Simulation summary

In3GaAl2P6 (C222, No. 21) by r²SCAN → optical absorption threshold at 10 per micron 2.768 eV, reflectance R at λ = 589 nm 29.71 %, refractive index n (λ = 589 nm) 3.394, Im(ñ) at 589 nm 0.093, refractive index n (λ = 193 nm) 1.504, Im(ñ) at 193 nm 2.733
Mg3SnSTe2Se (Cm, No. 8) by OFR2 → optical absorption threshold at 10 per micron 1.857 eV, reflectance R at λ = 589 nm 41.10 %, refractive index n (λ = 589 nm) 4.125, Im(ñ) at 589 nm 1.321, refractive index n (λ = 193 nm) 1.701, Im(ñ) at 193 nm 2.283
ZnSc2SnO6 (R3, No. 146) by DD-r2SCANH → optical absorption threshold at 10 per micron 6.494 eV, reflectance R at λ = 589 nm 10.01 %, refractive index n (λ = 589 nm) 1.926, Im(ñ) at 589 nm 0.000, refractive index n (λ = 193 nm) 2.449, Im(ñ) at 193 nm 0.134
ordered CsTa0.25Nb0.75N2 (P-4, No. 81) by HSE → optical absorption threshold at 10 per micron 2.942 eV, reflectance R at λ = 589 nm 21.06 %, refractive index n (λ = 589 nm) 2.697, Im(ñ) at 589 nm 0.000, refractive index n (λ = 193 nm) 2.264, Im(ñ) at 193 nm 0.736
Sr2CrTaO6 (P4/mcc) by r²SCAN (remark: not the ground state) → optical absorption threshold at 10 per micron 3.273 eV, reflectance R at λ = 589 nm 16.28 %, refractive index n (λ = 589 nm) 2.353, Im(ñ) at 589 nm 0.002, refractive index n (λ = 193 nm) 1.898, Im(ñ) at 193 nm 1.325
PbSnMgTe3 (C2/c, No. 15), 71% unlike-species pairs, C2 ordering by GGA-PBEsol (remark: doubtful: a label or description may not fit the structure that was computed) → optical absorption threshold at 10 per micron 1.023 eV, reflectance R at λ = 589 nm 60.80 %, refractive index n (λ = 589 nm) 4.959, Im(ñ) at 589 nm 3.885, refractive index n (λ = 193 nm) 1.143, Im(ñ) at 193 nm 2.182
CS2 (Cmce) by CAM-B3LYP → optical absorption threshold at 10 per micron 7.158 eV, reflectance R at λ = 589 nm 8.641 %, refractive index n (λ = 589 nm) 1.833, Im(ñ) at 589 nm 0.000, refractive index n (λ = 193 nm) 2.451, Im(ñ) at 193 nm 0.000
Pb2H3Cl (P-3m1) by HSE → optical absorption threshold at 10 per micron 2.519 eV, reflectance R at λ = 589 nm 30.00 %, refractive index n (λ = 589 nm) 3.422, Im(ñ) at 589 nm 0.000, refractive index n (λ = 193 nm) 1.393, Im(ñ) at 193 nm 2.399
ordered SrHf0.5Ti0.5O3 (P4/mmm, No. 123), at 5 GPa by r²SCAN → optical absorption threshold at 10 per micron 3.685 eV, reflectance R at λ = 589 nm 15.08 %, refractive index n (λ = 589 nm) 2.270, Im(ñ) at 589 nm 0.000, refractive index n (λ = 193 nm) 2.197, Im(ñ) at 193 nm 0.647
ordered Sc0.25Al0.75N (P-43m, No. 215) by r²SCAN → optical absorption threshold at 10 per micron 4.629 eV, reflectance R at λ = 589 nm 15.56 %, refractive index n (λ = 589 nm) 2.303, Im(ñ) at 589 nm 0.000, refractive index n (λ = 193 nm) 2.790, Im(ñ) at 193 nm 1.366
silver indium telluride (Pca21, No. 29) by GW (G0W0@HSE06) (remark: doubtful: the run may have ended in a false, metastable or unconverged electronic or spin state) → optical absorption threshold at 10 per micron 1.777 eV, reflectance R at λ = 589 nm 33.29 %, refractive index n (λ = 193 nm) 1.744, Im(ñ) at 193 nm 2.098 [experiment: AgInTe2 (chalcopyrite, I-42d): refractive index = 3.4]
Hg2Zn2S3Te (Cm) by GGA-PBEsol → optical absorption threshold at 10 per micron 1.883 eV, reflectance R at λ = 589 nm 29.20 %, refractive index n (λ = 589 nm) 3.235, Im(ñ) at 589 nm 0.585, refractive index n (λ = 193 nm) 2.023, Im(ñ) at 193 nm 1.883
BaZn2As2 (P-3m1), -2% biaxial strain in the (0001) plane by GGA-PBEsol → optical absorption threshold at 10 per micron 1.237 eV, reflectance R at λ = 589 nm 40.34 %, refractive index n (λ = 589 nm) 3.810, Im(ñ) at 589 nm 1.551, refractive index n (λ = 193 nm) 0.985, Im(ñ) at 193 nm 2.228
VCoNiSi3 (R3m, No. 160), uniaxially strained by +2.25% along [1-100] by TASK → optical absorption threshold at 10 per micron 1.312 eV, reflectance R at λ = 589 nm 48.20 %, refractive index n (λ = 589 nm) 4.434, Im(ñ) at 589 nm 2.170, refractive index n (λ = 193 nm) 1.983, Im(ñ) at 193 nm 2.448
AuCl3 (P21/c) by r2SCAN+D3(BJ) → optical absorption threshold at 10 per micron 1.881 eV, reflectance R at λ = 589 nm 28.19 %, refractive index n (λ = 589 nm) 2.859, Im(ñ) at 589 nm 1.016, refractive index n (λ = 193 nm) 1.752, Im(ñ) at 193 nm 0.487
K2TiFCl4 (P4/mmm, No. 123) by r²SCAN → optical absorption threshold at 10 per micron 4.373 eV, reflectance R at λ = 589 nm 7.313 %, refractive index n (λ = 589 nm) 1.741, Im(ñ) at 589 nm 0.001, refractive index n (λ = 193 nm) 1.575, Im(ñ) at 193 nm 0.459